Formula; Symmetry; Functional; Remark; Result
Th2CN4; C2/m, No. 12; r²SCAN+rVV10; -; magnetic moment 0.00 μB per formula unit
Na2SnO3; C2/m; HSE06 hybrid DFT; -; M_tot 0.00 μB per formula unit
Gd4SiTe3; I4/mmm, No. 139; r2SCAN meta-GGA; -; net moment per formula unit 0.00 μB
CuCdSe2O6; P2_1/c, No. 14; r²SCAN+U; -; M_tot 1.0 μB per formula unit
Ti2SrB2O7; R32, No. 155; DFT (PBEsol); another spin order may be lower; total magnetic moment 2.00 μB/formula unit
HfTaNb2; Fm-3m; r2SCAN meta-GGA; -; net magnetic moment 0.00 μB per formula unit
AuGeAs; Cc, No. 9; optB86b-vdW; -; magnetic moment 0.00 μB/formula unit
HfSe2; R-3m, No. 166; optB86b-vdW; -; net moment 0.00 μB/formula unit
MgCu2SiTe2S2; C2, No. 5; r2SCAN meta-GGA; -; net moment 0.00 μB/formula unit
Na3CaB2O6; P-3m1, No. 164; r2SCAN meta-GGA; -; magnetic moment per formula unit 1.00 μB
SnFe5; Cmmm, No. 65; DFT (PBEsol); -; total magnetic moment 11.04 μB/formula unit
ZnHg2Tm; Fm-3m, No. 225; r2SCAN meta-GGA; 4f moments left out; net moment per formula unit 0.00 μB